Computed values

ZnAl2O4(100)/Mg2NF(001) stack by r²SCAN+rVV10 => work of separation 2.08 J/m2, shortest interatomic distance across the interface 1.92 Å, interface dipole barrier 2.12 eV